First-principles data

r2SCAN+rVV10 gives C₁₇H₁₉ClN₂O₃ (C2, no. 5) a m_e* of 11.00 m_e. r2SCAN+rVV10 predicts that C12H14CaN4O8 (C2/c) has a m_e* of 28.00 m_e. r2SCAN predicts that Sr3Al2O6 (R-3c) has a m_e* of 0.45 m_e. PBEsol predicts that Ag₂Cu₂AlInGa₂Se₄Te₄ (C2, no. 5) (remark: doubtful: the gap is so narrow that the bands may be inverted) has a m_e* of 0.04 m_e. r2SCAN+U predicts that Sr₂NbMoO₆ (P2₁/c, no. 14) has a m_e* of 0.81 m_e. r2SCAN+rVV10 gives CuSnBr₃ (C2/m, no. 12) a m_e* of 0.79 m_e. TM predicts that CsRbH₂Te₂ (P2₁/m, no. 11) (2 + 2 superlattice) has a m_e* of 0.67 m_e. r2SCAN+rVV10 predicts that Cs2NaZrI6 (C2/m) has a m_e* of 2.20 m_e.